formula; space group; system; method; third-order force as a percentage of the second-order force for classical thermal displacements; four-phonon share of heat-carrying phonon scattering in per cent; coherences' conductivity κ_C as a percentage of total lattice thermal conductivity
scheelite-type SrZnF4; -; 300 K; r²SCAN; 26; 18; 24
4H-silver; P6_3/mmc; 300 K; r²SCAN; 25; 20; 5
GaAlSe3; Cc; 300 K; r2SCAN+rVV10; 17; 8; 1
MgFe2O4 (magnesium ferrite); Fd-3m; 600 K; r2SCAN+U; 23; 10; 9
Li4Ba3As4; Immm; 600 K; r²SCAN; 29; 18; 19
Cr4V2O9; P-3c1; at 600 K; r2SCAN+U; 21; 5; 11
Cs3Ga2F9; P6_3/mmc; 300 K; r²SCAN; 22; 16; 26
Ho(SeO3)F; P21/c; at 600 K; r²SCAN; 21; 12; 25
ordered Mg0.5Cd0.5Te; Pmn2_1; 300 K; r2SCAN+rVV10; 24; 23; 1
PtAsS4; C2/m; 600 K; r2SCAN+rVV10; 20; 8; 6
Zr5Ge4; P4_12_12; 600 K; r²SCAN; 19; 7; 16
KYP4O12 (potassium yttrium polyphosphate); C2/c; 600 K; r²SCAN; 18; 28; 59